Crystal & Space group & Theory & Reflectance (450 nm) [%] & Reflectance (550 nm) [%] & Reflectance (633 nm) [%] & Reflectance (650 nm) [%] \\
\hline
Mg-Co-Ru-Sn compound MgCoRuSn & F$\bar{4}$3m & r2SCAN & 41 & 56 & 56 & 56 \\
IrRb$_{2}$Br$_{2}$Cl$_{4}$ & I4/mmm & r2SCAN+rVV10 & 12 & 10 & 10 & 10 \\
Ag8In2Ga3 & P2/m & r2SCAN & 76 & 76 & 77 & 77 \\
uranium scandium antimonide U$_{3}$ScSb$_{5}$ & P6$_{3}$/mcm & r2SCAN+rVV10 & 49 & 52 & 51 & 51 \\
LaY3 & P-6m2 & r2SCAN & 58 & 60 & 60 & 59 \\
nickel gallium antimonide Ni$_{9}$GaSb$_{2}$ & P4/mmm & r2SCAN & 51 & 63 & 69 & 69 \\
Y-In compound Y$_{2}$In$_{3}$ & Cmce & r2SCAN & 53 & 50 & 50 & 52 \\
Ta-Rh-Pd compound Ta$_{3}$Rh$_{3}$Pd$_{2}$ & Pmmm & r2SCAN & 59 & 62 & 61 & 62 \\
hafnium carbide Hf$_{2}$C & P$\bar{3}$m1 & r2SCAN & 33 & 35 & 42 & 41 \\
SbAs$_{3}$ & Pmmn & r2SCAN & 63 & 60 & 60 & 59 \\
ScZn5 & C2/m & r2SCAN & 54 & 55 & 57 & 58 \\
Ti-Ir-Ga compound TiIrGa & P$\bar{6}$2m & r2SCAN & 56 & 57 & 58 & 58 \\
barium copper phosphide BaCuP & P$\bar{6}$m2 & r2SCAN & 36 & 42 & 45 & 44 \\
Rh$_{6}$HfGe$_{3}$P & P$\bar{6}$m2 & r2SCAN & 50 & 52 & 52 & 52 \\
Fe-Ni-Rh-Zn compound FeNiRhZn & F$\bar{4}$3m & r2SCAN & 67 & 60 & 53 & 53 \\
calcium platinum gallium germanide Ca$_{2}$Pt$_{3}$GaGe$_{4}$ & P$\bar{4}$m2 & r2SCAN & 48 & 49 & 54 & 56 \\
Nb-Rh-Zn compound NbRhZn$_{2}$ & Pmmn & r2SCAN & 49 & 56 & 60 & 61 \\
scandium niobium tin carbide Sc$_{3}$NbSn$_{2}$C$_{2}$ & P3m1 & r2SCAN & 49 & 51 & 55 & 54 \\
Sc-Ni-Ir compound ScNi$_{4}$Ir & F$\bar{4}$3m & r2SCAN & 61 & 57 & 62 & 63 \\
Pd$_{4}$Ca$_{2}$SbAs$_{3}$ & P$\bar{4}$m2 & r2SCAN & 25 & 52 & 63 & 65 \\
thulium osmium boride Tm$_{2}$OsB$_{6}$ & Pbam & r2SCAN & 44 & 45 & 44 & 43 \\
Sc-Rh-Bi compound ScRhBi & F$\bar{4}$3m & r2SCAN & 45 & 42 & 39 & 38 \\
scandium titanium tantalum carbide ScTi$_{2}$TaC$_{4}$ & I4/mmm & r2SCAN & 43 & 46 & 45 & 46 \\
platinum gold boride Pt$_{2}$AuB & R$\bar{3}$m & r2SCAN & 46 & 54 & 57 & 57 \\